Computed values

Crystal	Space group	Case	Theory	Result
FrOsF6	R-3m	+2% biaxial strain in the (10-10) plane	PBEsol	V/N 20.3 Å3/atom
hafnium tin carbide MAX phase	-	-	r2SCAN	magnetic moment per atom 0.00 μB per atom